K3Ni2O4 in Cmcm was studied in r2SCAN+U, where its calculated band gap equals 0.96 eV.
Hf2S in P63/mmc (-1.5% biaxial strain in the (0001) plane) was studied in rev-vdW-DF2, where its calculated band gap equals 0.00 eV.